First-principles data

crystal	space group	system	functional	remark	result	lab value
Mg2CdO3	P-3m1, No. 164	-	r²SCAN	-	wavenumber of the lowest-lying optical phonon at the Brillouin zone centre (negative if imaginary) 133.4 cm^-1; directionally averaged linear coefficient of thermal expansion (CTE) at 300 K 10.90 ppm/°C; basal-plane linear expansion coefficient α⊥ at 300 K 11.23 ppm/°C; linear expansion coefficient α∥c at 300 K 10.23 ppm/°C; overall Grueneisen parameter (T = 300 K) 1.669; molar heat capacity at constant pressure and 300 K 121.26 J/(mol K)	-
CoB (cobalt monoboride)	Pnma, No. 62	-	r²SCAN	-	heat capacity Cv at 50 K 2.2 J/(mol K); heat capacity Cv at 100 K 10.8 J/(mol K); heat capacity Cv at 200 K 26.2 J/(mol K); heat capacity Cv at 298 K 35.4 J/(mol K); heat capacity Cv at 600 K 45.2 J/(mol K); heat capacity Cv at 1000 K 48.2 J/(mol K)	heat capacity 34.6 J/(mol K) (B27, 298 K)
Co2AuSn	P4/mmm, No. 123	+2% biaxial strain parallel to (100), zero out-of-plane strain	PBEsol+DMFT	-	electronic heat capacity coefficient 45.56 mJ/(mol K²)	-
Mo3Se4	R-3m, No. 166	cell parameters taken from Bi3Se4	PBEsol+DMFT	-	electronic heat capacity coefficient 19.915 mJ/(mol K²)	unstrained Mo6Se8 (Chevrel phase, R-3): Sommerfeld coefficient 44 mJ/(mol K²) (derived from jump at Tc with strong-coupling correction, heat capacity jump)
La2MnSi2	C2/m, No. 12	-	r²SCAN	-	hull distance 9 meV atom⁻¹; cohesive energy 4.77 eV atom⁻¹; density of states at the Fermi level 0.10 per eV per atom; unenhanced Sommerfeld coefficient γ 1.15 mJ/(mol K²); calculated density 5.41 g/cc	-
Ca6PdZn5	Cmmm	-	r²SCAN	-	hull distance 55 meV atom⁻¹; cohesive energy 2.29 eV atom⁻¹; density of states at the Fermi level 0.67 per eV per atom; unenhanced Sommerfeld coefficient γ 19.0 mJ/(mol K²); calculated density 3.91 g/cc	-
CoPt6In	P4/mmm	-0.5% biaxial strain in the (001) plane	PBEsol+DMFT	not the ground state	electronic heat capacity coefficient 53.888 mJ/(mol K²)	-
CaIrSn	P-62m	-	r²SCAN	-	hull distance 42 meV atom⁻¹; cohesive energy 4.76 eV atom⁻¹; density of states at the Fermi level 0.48 per eV per atom; unenhanced Sommerfeld coefficient γ 3.42 mJ/(mol K²); calculated density 9.08 g/cc; formation energy with SOC -0.575 eV atom⁻¹	-
Ba2AuAs2	C2/m, No. 12	-	r2SCAN+rVV10	-	hull distance 54 meV atom⁻¹; cohesive energy 3.99 eV atom⁻¹; density of states at the Fermi level 0.04 per eV per atom; unenhanced Sommerfeld coefficient γ 0.50 mJ/(mol K²); calculated density 7.02 g/cc; formation energy with SOC -1.118 eV atom⁻¹	-
Y5Co5Al	Cmcm, No. 63	-	r²SCAN	-	hull distance 17 meV atom⁻¹; cohesive energy 4.52 eV atom⁻¹; density of states at the Fermi level 0.70 per eV per atom; unenhanced Sommerfeld coefficient γ 18.0 mJ/(mol K²); calculated density 5.79 g/cc	-
La2CoIn8	P4/mmm, No. 123	-	r²SCAN	-	hull distance 14 meV atom⁻¹; cohesive energy 3.32 eV atom⁻¹; density of states at the Fermi level 0.39 per eV per atom; unenhanced Sommerfeld coefficient γ 10.1 mJ/(mol K²); calculated density 7.62 g/cc	-
NbAg2Au2	Cm	-	PBEsol+DMFT	-	electronic heat capacity coefficient 15.155 mJ/(mol K²)	-
Ni5Ge3	C2/c	-	r2SCAN, harmonic, at constant volume	-	r2SCAN harmonic phonon heat capacity at 298 K 185.6 J/(mol K)	-
Nb3VO8	Cm, No. 8	-	r2SCAN+U	-	hull distance 54 meV atom⁻¹; density of states at the Fermi level 0.17 per eV per atom; unenhanced Sommerfeld coefficient γ 4.8 mJ/(mol K²); calculated density 4.76 g/cc	-
Cs2SrPuO6	Fm-3m, No. 225	-	r²SCAN	-	heat capacity Cv at 50 K 69 J/(mol K); heat capacity Cv at 100 K 131 J/(mol K); heat capacity Cv at 200 K 190 J/(mol K); heat capacity Cv at 298 K 215 J/(mol K); heat capacity Cv at 600 K 239 J/(mol K); heat capacity Cv at 1000 K 246 J/(mol K)	-
NbV3Te8	R-3m, No. 166	-	PBEsol+DMFT	-	electronic heat capacity coefficient 61.94 mJ/(mol K²)	-
Au5In4Ga	P1, No. 1	-	r²SCAN	-	hull distance 55 meV atom⁻¹; cohesive energy 3.17 eV atom⁻¹; density of states at the Fermi level 0.33 per eV per atom; unenhanced Sommerfeld coefficient γ 7.7 mJ/(mol K²); calculated density 12.07 g/cc; formation energy with SOC -0.215 eV atom⁻¹	-
Ca2Sc4P3O2	I4/mmm, No. 139	-	r²SCAN	-	hull distance 38 meV atom⁻¹; cohesive energy 5.38 eV atom⁻¹; density of states at the Fermi level 0.39 per eV per atom; unenhanced Sommerfeld coefficient γ 10.1 mJ/(mol K²); calculated density 3.25 g/cc	-
La4MgAg5	P4/mmm	-	r²SCAN	-	hull distance 60 meV atom⁻¹; cohesive energy 3.40 eV atom⁻¹; density of states at the Fermi level 0.87 per eV per atom; unenhanced Sommerfeld coefficient γ 20.5 mJ/(mol K²); calculated density 7.18 g/cc	-
Ta2RhZn	P4/nmm, No. 129	-	PET-MAD, harmonic, on a structure that the potential relaxed and DFT didn't	-	MLIP ratio of the top to the bottom of the first phonon gap (1 if gapless) 1; zero-point energy from a machine-learned potential 25.2 meV atom⁻¹; vibrational entropy at 298 K from a machine-learning potential 149.6 J/(mol K)	-
L11 PtPd	R-3m	-	PET-OMAD-S (machine-learned potential)	-	S_298.15 74.62 J/(mol K)	-
Ni4RuZn5	Pmmm, No. 47	-	r²SCAN	-	hull distance 42 meV atom⁻¹; cohesive energy 3.41 eV atom⁻¹; density of states at the Fermi level 0.37 per eV per atom; unenhanced Sommerfeld coefficient γ 8.7 mJ/(mol K²); calculated density 9.20 g/cc	-
Ba2RuH6	Fm-3m, No. 225	-	PET-OMAD-S (machine-learned potential)	-	wavenumber of the lowest-lying optical phonon at the Brillouin zone centre (negative if imaginary) 97.88 cm^-1; directionally averaged linear coefficient of thermal expansion (CTE) at 300 K 16.78 ppm/°C; overall Grueneisen parameter (T = 300 K) 1.361; molar heat capacity at constant pressure and 300 K 121.05 J/(mol K); S_298.15 152.37 J/(mol K)	-
HfNb2Si2	P4/mbm, No. 127	-	r²SCAN	-	hull distance 10 meV atom⁻¹; cohesive energy 6.52 eV atom⁻¹; density of states at the Fermi level 0.21 per eV per atom; unenhanced Sommerfeld coefficient γ 2.45 mJ/(mol K²); calculated density 8.51 g/cc; formation energy with SOC -0.806 eV atom⁻¹	-